DFT results

With DFT (PBE), we obtain for spinel MgIn2O4 [Fd-3m] a static k value of 9.7.

As measured, unstrained Si3N4 (P63/m) has a static permittivity of 7.9 (ceramic, hot-pressed, at 10 GHz). Calculations on beta-Si3N4 [P63/m] (+1.5% biaxial strain in the (0001) plane, other dimensions held) with DFT (PBE) yield a static k value of 8.4.